Within PBEsol, NaBaCdSb [P4/nmm, #129] is found to have a cell volume V of 250.6 Å³, a number of atoms in the cell of 8 and a volume per atom of 31.33 Å³.

Y8C2Se3S [C2/m] was studied in r2SCAN, where its cell volume V equals 682.3 Å³, its number of formula units Z equals 2 and its volume per atom equals 24.37 Å³.

Ba<sub>2</sub>CdSe<sub>3</sub> [Pnma, #62] was studied in PBEsol, where its cell volume V equals 724.3 Å³ and its number of atoms in the cell equals 24.

Mg<sub>16</sub>AuZr<sub>7</sub>O<sub>32</sub> [P-1, #2] was studied in r2SCAN, where its cell volume V (Z = 2) equals 1443 Å³.

Within PET-OMat-S (machine-learned potential), Co<sub>2</sub>PtNi<sub>6</sub> [C2/m, #12] is found to have a cell volume V of 205.2 Å³ and a number of formula units Z of 2.

Within HSE06, AlTaO<sub>4</sub> [C2/m, #12] is found to have a cell volume V of 281.3 Å³ and a number of atoms in the cell of 24.

Within PBEsol, TbNi2B2C [I4/mmm] is found to have a cell volume V of 125.8 Å³ and a number of formula units Z of 2.

AgCu<sub>3</sub>Se<sub>2</sub> [C2/m, #12] was studied in MACE-MPA-0 (machine-learned potential), where its cell volume V equals 432.3 Å³ and its number of atoms in the cell equals 24.